Computed values

crystal  space group  functional  result
Rb2CuBi  Cmcm  r²SCAN+SOC  unit cell volume (Z = 4) 608.3 Å³
Bi2O2Se  I4/mmm  PET-OMAD-S (machine-learned potential)  cell volume (Z = 2) 181.8 Å³
Ag2GeK2Se4  Fddd  r²SCAN  conventional cell volume (Z = 8) 2023 Å³
Hf2In2Rh3  R-3m  r²SCAN  unit cell volume (hexagonal axes) 389.6 Å³; number of atoms in the cell 21
Ga2MoTa2  P4/mbm  GGA-PBEsol  unit cell volume (10 atoms) 158.9 Å³
Al2Ga3InN6  Cm  GGA-PBEsol  unit cell volume (24 atoms) 280.5 Å³
Al8Ni4Th  I4/mmm  r²SCAN  conventional cell volume 379.5 Å³; number of formula units Z 2
Au5SbSr6  Immm  r²SCAN  unit-cell volume 689.8 Å³; number of formula units Z 2